r²SCAN run on Zr6AgIn (Fm-3m) finished: unit-cell volume = 697.3 Å³, number of atoms in the cell = 32
r2SCAN+U run on quadruple perovskite SmCu3Mn4O12 (Im-3) finished: unit-cell volume = 386.0 Å³, number of atoms in the cell = 40
optB86b-vdW run on MnPSe3 (R-3) finished: unit-cell volume (hexagonal axes, 30 atoms) = 689.7 Å³, volume per atom = 22.99 Å³
PBEsol run on Pb3Ge11 (R3m, no. 160) finished: unit-cell volume (hexagonal axes, Z = 3) = 1112 Å³
LDA run on SiGe5 (I-4m2, no. 119) finished: unit-cell volume (12 atoms) = 256.8 Å³, volume per atom = 21.40 Å³
PBE run on HfZrSi2O8 (Pm, no. 6) finished: unit-cell volume (12 atoms) = 133.1 Å³
LDA run on cubic indium mononitride finished: unit-cell volume = 122.8 Å³, number of formula units Z = 4, volume per atom = 15.35 Å³
PBEsol run on Sr2Pd4InGa (C2/c) finished: unit-cell volume = 711.2 Å³, number of formula units Z = 4
HSE06 run on Ag2GeTe2S (Cmc21, no. 36) finished: unit-cell volume (24 atoms) = 676.3 Å³
r²SCAN run on Hg2Zn3S3Te2 (R3m) finished: unit-cell volume (hexagonal axes) = 765.1 Å³, number of formula units Z = 3
r2SCAN+rVV10 run on NaBi2Te4 (R-3m, no. 166) finished: unit-cell volume (hexagonal axes, Z = 3) = 693.0 Å³
r²SCAN run on Ba2HgSn (Fm-3m) finished: unit-cell volume (Z = 4) = 602.4 Å³, volume per atom = 37.65 Å³
PET-OMat-S (machine-learned potential) run on tungsten mononitride (WN) (P63mc, no. 186) finished: unit-cell volume = 47.79 Å³, number of formula units Z = 2
r2SCAN+D3(BJ)-ATM run on Zn5HgO6 (C2/m) finished: unit-cell volume = 251.0 Å³, number of atoms in the cell = 24
EAM (force field) run on AuCu3 (Pmm2, no. 25) finished: unit-cell volume (Z = 1) = 53.26 Å³
PET-MAD-S 1.6 (machine-learned potential) run on TaGe (F-43m) finished: unit-cell volume (8 atoms) = 196.3 Å³, volume per atom = 24.54 Å³